Computed values

Ag8AuF6 [P-3] / r²SCAN / perceptual lightness L* 52 / a* (CIELAB colour) -4 / yellowness (b*) 5 / C* (CIELAB color) 6
Sr3As [R-3m, No. 166] / r2SCAN+rVV10 / perceptual lightness L* 60 / a* (CIELAB colour) -5 / yellowness (b*) 13 / C* (CIELAB color) 14
Pd2NiMg2Sc5 [P4/mbm, No. 127] / r²SCAN / perceptual lightness L* 79 / a* (CIELAB colour) 1 / yellowness (b*) 6 / C* (CIELAB color) 6
SnTaMg [P4/nmm, No. 129] / r²SCAN / perceptual lightness L* 75 / a* (CIELAB colour) 0.00 / yellowness (b*) 2 / C* (CIELAB color) 2
Yb2CdB2O6 [C2/m, No. 12] / r²SCAN / perceptual lightness L* 34 / a* (CIELAB colour) 2 / yellowness (b*) -7 / C* (CIELAB color) 8
Hf3TiN [C2/m] / r²SCAN / perceptual lightness L* 77 / a* (CIELAB colour) -1 / yellowness (b*) 1 / C* (CIELAB color) 1
ordered NbW0.5Mo0.5 [F-43m, No. 216] / r²SCAN / perceptual lightness L* 81 / a* (CIELAB colour) 1 / yellowness (b*) 0.00 / C* (CIELAB color) 1
Pd6La2GeB [R-3m, No. 166] / r²SCAN / perceptual lightness L* 75 / a* (CIELAB colour) -1 / yellowness (b*) 6 / C* (CIELAB color) 6
Pd8GeSb2 [Immm, No. 71] / r²SCAN / perceptual lightness L* 80 / a* (CIELAB colour) 1 / yellowness (b*) 5 / C* (CIELAB color) 5
Zn2Au4Sr2Ba3 [P-3m1, No. 164] / r2SCAN+rVV10 / perceptual lightness L* 85 / a* (CIELAB colour) 2 / yellowness (b*) 11 / C* (CIELAB color) 11
Pt4Mg2SrGe4 [I-42m, No. 121] / r²SCAN / perceptual lightness L* 75 / a* (CIELAB colour) -1 / yellowness (b*) 6 / C* (CIELAB color) 6
simple cubic elemental bismuth / r2SCAN+rVV10 / perceptual lightness L* 99 / a* (CIELAB colour) 0.00 / yellowness (b*) 0.00 / C* (CIELAB color) 0.00
Au5Ba6Sb [Immm, No. 71] / r²SCAN / perceptual lightness L* 71 / a* (CIELAB colour) -3 / yellowness (b*) 15 / C* (CIELAB color) 16
GaPd6Sb2 [P-62m, No. 189] / r²SCAN / perceptual lightness L* 82 / a* (CIELAB colour) -3 / yellowness (b*) 7 / C* (CIELAB color) 7
Zn5TaZr6 [Immm, No. 71] / r²SCAN / perceptual lightness L* 79 / a* (CIELAB colour) -1 / yellowness (b*) 0.00 / C* (CIELAB color) 1
Sc4RhPt3 [P4/mmm] / r²SCAN / perceptual lightness L* 76 / a* (CIELAB colour) 7 / yellowness (b*) 35 / C* (CIELAB color) 36
Ir4Zr7Y3 [C2/m, No. 12] / r²SCAN / perceptual lightness L* 75 / a* (CIELAB colour) 2 / yellowness (b*) 5 / C* (CIELAB color) 6
UPTe [I4/mmm, No. 139] / r²SCAN / perceptual lightness L* 71 / a* (CIELAB colour) 1 / yellowness (b*) -2 / C* (CIELAB color) 3
Ba3Si2N4 [Imma] / r²SCAN / perceptual lightness L* 45 / a* (CIELAB colour) 7 / yellowness (b*) -3 / C* (CIELAB color) 8
Sn2PtIr [P-3m1, No. 164] / r²SCAN / perceptual lightness L* 79 / a* (CIELAB colour) 0.00 / yellowness (b*) 8 / C* (CIELAB color) 8
Sc3SbTe2 [C2/c] / r2SCAN+rVV10 / perceptual lightness L* 61 / a* (CIELAB colour) 1 / yellowness (b*) -5 / C* (CIELAB color) 5
ZrIrGa [P-62m] / r²SCAN / perceptual lightness L* 77 / a* (CIELAB colour) -4 / yellowness (b*) -2 / C* (CIELAB color) 4
Ir5NiHf6 [Immm, No. 71] / r²SCAN / perceptual lightness L* 71 / a* (CIELAB colour) 3 / yellowness (b*) 4 / C* (CIELAB color) 4
GdB6 (gadolinium hexaboride) [Pm-3m, No. 221] / r²SCAN / perceptual lightness L* 50 / a* (CIELAB colour) 3 / yellowness (b*) -9 / C* (CIELAB color) 9
ZrTiSn [P4/nmm] / r²SCAN / perceptual lightness L* 76 / a* (CIELAB colour) 2 / yellowness (b*) -1 / C* (CIELAB color) 3
Rh3PtTe8 [C2/m, No. 12] / r2SCAN+rVV10 / perceptual lightness L* 80 / a* (CIELAB colour) -1 / yellowness (b*) -1 / C* (CIELAB color) 1
CuPtMgSc [F-43m, No. 216] / r²SCAN / perceptual lightness L* 73 / a* (CIELAB colour) 14 / yellowness (b*) 7 / C* (CIELAB color) 15
Ti3TaC4 [Cmmm] / r²SCAN / perceptual lightness L* 72 / a* (CIELAB colour) -2 / yellowness (b*) -2 / C* (CIELAB color) 2
Al2Zn [I4/mmm, No. 139] / r²SCAN / perceptual lightness L* 93 / a* (CIELAB colour) -3 / yellowness (b*) -3 / C* (CIELAB color) 4
Pd8Zn2P [P4/mmm] / r²SCAN / perceptual lightness L* 82 / a* (CIELAB colour) 1 / yellowness (b*) 4 / C* (CIELAB color) 4
AlW6Si [Pm-3, No. 200] / r²SCAN / perceptual lightness L* 80 / a* (CIELAB colour) -2 / yellowness (b*) -1 / C* (CIELAB color) 2
Ga3Ru2Ni [Cmmm, No. 65] / r²SCAN / perceptual lightness L* 75 / a* (CIELAB colour) 0.00 / yellowness (b*) 2 / C* (CIELAB color) 3